DFT results

monoclinic Cd3O2S in No. 9 by r2SCAN meta-GGA => electronic permittivity 6.55, ionic permittivity 5.12, refractive index 2.56, birefringence 0.067, reflectance below the gap 0.192, electronic polarisability 17.5 Å³ per formula unit
MgTe(11-20) [P63mc] covered by PtSi(101) [Pnma] by r2SCAN+rVV10 with HSE06 band edges (remark: this method failed a lab check: a barrier's change between two metals on one substrate) => electron barrier 1.73 eV, hole barrier 1.38 eV
rhombohedral EuNi4Sb2 in No. 166 by MACE-MPA-0 (machine-learned potential) => lowest optical phonon at the zone centre (negative if imaginary) 51.86 cm⁻¹
francisite-type BiCu3O2(SeO3)2I by r2SCAN+rVV10 => rms displacement at 298 K (Se, a) 0.097 Å, rms displacement at 298 K (Se, b) 0.094 Å, rms displacement at 298 K (Se, c) 0.088 Å, rms displacement at 298 K (I, a) 0.118 Å, rms displacement at 298 K (I, b) 0.116 Å, rms displacement at 298 K (I, c) 0.120 Å
NiGe(BO3)2 in R-3 by r2SCAN+U => density 4.82 g/cm³, energy above competing phases -12 meV/atom
monoclinic SrTeSe2 in No. 6 by r2SCAN+rVV10 => nearest neighbours (Te–Se) 2.69 Å, nearest neighbours (Sr–Se) 3.14 Å
Fm-3m Ag(110) on P6/mmm YbSi2(11-20) by r2SCAN+rVV10 => work of separation 1.78 J/m², shortest distance across 2.42 Å
La5Cu6 in Cmmm by r2SCAN meta-GGA => elastic constant (C44) 12.0 GPa, elastic constant (C55) 13.6 GPa, elastic constant (C66) 12.1 GPa
tetragonal Mn2AgAu9 in No. 123 by r2SCAN meta-GGA => volume 17.2 Å³ per atom
K2NiF4-type Rb2MgF4 in I4/mmm by r2SCAN meta-GGA => bulk modulus 47 GPa
ZnB4O7 in Cmcm by MS1 (remark: doubtful: the cell isn't fully relaxed) => volume 7.6 Å³ per atom
triclinic C26H34N4O10 in No. 2 by r2SCAN+rVV10 => mean Bader basin volume (C) 10.2 Å³, mean Bader basin volume (H) 4.0 Å³, mean Bader basin volume (O) 18.1 Å³, mean Bader basin volume (N) 13.6 Å³
tetragonal ordered Sn0.5Ge0.5O2 in No. 82 by HSE06 hybrid DFT => calculated smallest direct gap 4.954 eV, shear modulus (Hill average) 12.38 GPa, Young's modulus (Hill average) 31.00 GPa, elastic constant C11 47.65 GPa, elastic constant C12 -2.67 GPa, elastic constant C13 16.50 GPa
orthorhombic LiFeN in No. 62 by r2SCAN meta-GGA => distance to the next valence band of its spin 0.00 eV
non-crystalline lanthanum aluminum oxynitride (Al/(La+Al) = 0.19, N/(N+O) = 0.1) by r2SCAN+rVV10 (remark: a learned potential made the glass) => density 5.858 g/cm³, Young's modulus 78.3 GPa, mean coordination of the cations 5.92, mean bond length 2.384 Å, formation energy -3.35 eV/atom
tetragonal VPt7 in No. 139 by r2SCAN meta-GGA => field gradient Vzz (V) -2.72 ×10²¹ V/m², field gradient's asymmetry (V) 0.00, quadrupole coupling size (V) 3.42 MHz, highest NQR line (V) 0.733 MHz
tetragonal Ca5Sb3F in No. 140, holes by r2SCAN with spin–orbit coupling (remark: The undoped crystal's own electrons and holes change the coefficient by 10 μV/K or more up to 10¹⁹ per cm³ at 900 K, and the second set's often at heavier doping and lower temperature too. Those values hang on the gap, and on giving electrons and holes the same relaxation time. r2SCAN usually makes a gap too narrow. HSE06 gives these bands a gap of 0.81 eV) => Seebeck coefficient at 300 K (doping 1e+18 per cm³) 354 μV/K, Seebeck coefficient at 300 K (doping 1e+19 per cm³) 171 μV/K, Seebeck coefficient at 300 K (doping 1e+20 per cm³) 59 μV/K
rhombohedral Cd3MnBr8 in No. 166 by HSE06 hybrid DFT => calculated least direct gap 3.69 eV
orthorhombic Ca3MgPd3 in No. 63 by r2SCAN meta-GGA => mean Bader charge (Ca) 1.33 e, mean Bader charge (Mg) 1.29 e, mean Bader charge (Pd) -1.76 e
trigonal Sr2PtIn6 in No. 164 by r2SCAN meta-GGA => interband ε2 (0.5 eV) 93, interband ε2 (0.75 eV) 61, interband ε2 (1 eV) 54, interband ε2 (1.25 eV) 40, interband ε2 (1.5 eV) 26, interband ε2 (2 eV) 14
Sc2BiSe in R-3m, on the lattice of In2BiSe by PET-MAD-S 1.6 (machine-learned potential) => lowest optical phonon at the zone centre (negative if imaginary) 80.52 cm⁻¹
orthorhombic MgZn2O3 in No. 44, electrons by r2SCAN with spin–orbit coupling => Seebeck coefficient at 300 K (doping 1e+18 per cm³) -326 μV/K, Seebeck coefficient at 300 K (doping 1e+19 per cm³) -146 μV/K, Seebeck coefficient at 300 K (doping 1e+20 per cm³) -40 μV/K
BN(0001) [P63/mmc] on CaHI(001) [P4/nmm] by r2SCAN+rVV10 => work of separation 0.26 J/m², shortest distance across 3.60 Å, interface dipole -0.22 eV
tetragonal NbOF3 in No. 136 by r2SCAN+rVV10 => nearest neighbours (Nb–F) 1.84 Å, nearest neighbours (Nb–O) 1.91 Å